First-principles data

We ran DFT (PBEsol) on ordered Ba0.5Ca0.5As (P-6m2, #187) and found that its unit cell volume is 121.8 Å³ and its number of atoms in the cell is 4.
When TiW3 (Fm-3m) is calculated with EAM (force field), the unit cell volume (Z = 4) is 261.3 Å³.